When TlBiCl6 [P312] is calculated with vdW-DF, the cell volume (8 atoms) is 245.9 Å³.